Task: estimate the PBEsol, harmonic result for AuSr$_{2}$Ge$_{3}$ in Fmmm, No. 69.
Answer: lowest zone-centre optic phonon wavenumber calculated with PBEsol (negative when imaginary) -49 cm-1, highest zone-centre vibrational frequency in PBEsol neglecting LO–TO splitting 256 cm-1, min ω$_{ph}$(q) over cell-doubling q (PBEsol, < 0 if imaginary) -48 cm-1, GGA-PBEsol frequency of the leading phonon instability (negative, 0 if absent) -49 cm-1 and PBEsol highest phonon frequency ω$_{max}$ 262 cm-1

Q: What does PBEsol, harmonic give for GaCuHf in P6$_{3}$/mmc, No. 194?
A: The lowest zone-centre optic phonon wavenumber calculated with PBEsol (negative when imaginary) is -106 cm-1, the highest zone-centre vibrational frequency in PBEsol neglecting LO–TO splitting is 259 cm-1, the min ω$_{ph}$(q) over cell-doubling q (PBEsol, < 0 if imaginary) is -58 cm-1, the GGA-PBEsol frequency of the leading phonon instability (negative, 0 if absent) is -106 cm-1 and the PBEsol highest phonon frequency ω$_{max}$ is 268 cm-1.